First-principles data

r2SCAN predicts that CeIrGe in Pnma has a conventional cell volume of 236.3 Å³ and a number of atoms in the cell of 12.

LDA predicts that rock-salt YN in Fm-3m has a cell volume (8 atoms) of 112.0 Å³.

r2SCAN gives Pb3Ti2O5F4 in I4/mmm a conventional cell volume (28 atoms) of 359.9 Å³.

HSE06 gives MgPt6Al in P4/mmm a unit cell volume of 118.5 Å³ and a number of atoms in the cell of 8.